With r²SCAN+U, we obtain for Cr2O5 (space group C2/m, no. 12) a total magnetic moment of 0.00 μB/formula unit.
With HSE03, we obtain for Mn2VPO7 (space group Cm) a total magnetic moment of 10.00 μB/formula unit.
With DFT-LDA, we obtain for UIr2Ge2 (space group I4/mmm) (remark: not the ground state) a total magnetic moment of 2.03 μB/formula unit.
Calculations on Cd2AlCl5 (space group I222, no. 23) with r²SCAN+rVV10 yield a total magnetic moment of 0.00 μB/formula unit.
With DFT-LDA, we obtain for CoNi2Pt (space group P2/m) (remark: another spin order may be lower) a total magnetic moment of 3.21 μB/formula unit.
With DFT-LDA, we obtain for Nb4VN5 (space group I4/m, no. 87) (remark: another spin order may be lower) a total magnetic moment of 1.17 μB/formula unit.
Calculations on Cu57S8 (space group P4mm) with r²SCAN+rVV10 yield a total magnetic moment of 0.00 μB/formula unit.
Calculations on LaRu2B2 (space group Fddd, no. 70) with r²SCAN yield a total magnetic moment of 0.00 μB/formula unit.
With GGA-PBE, we obtain for RuCoNi2 (space group F-43m) (remark: another spin order may be lower) a total magnetic moment of 4.23 μB/formula unit.
Calculations on HgAl2GeSb4 (space group I-42m, no. 121) with r²SCAN yield a total magnetic moment of 0.00 μB/formula unit.
Calculations on Sc2Pt (space group Fddd, no. 70) with GGA-PBE yield a total magnetic moment of 0.00 μB/formula unit.
With r²SCAN, we obtain for NaYSiO4 (space group Pnma) a total magnetic moment of 0.00 μB/formula unit.
With r²SCAN, we obtain for Cs2Ag2CrO4 (space group C2/m, no. 12) (remark: another spin order may be lower) a total magnetic moment of 2.00 μB/formula unit.
With r²SCAN, we obtain for MgBeMn4Se6 (space group P3m1, no. 156) (remark: another spin order may be lower) a total magnetic moment of 20.00 μB/formula unit.
Calculations on CoHfSnO6 (space group P-31c) with r²SCAN+U+rVV10 yield a total magnetic moment of 0.00 μB/formula unit.
Calculations on CuHg (space group Pm-3m, no. 221) with r²SCAN yield a total magnetic moment of 0.00 μB/formula unit.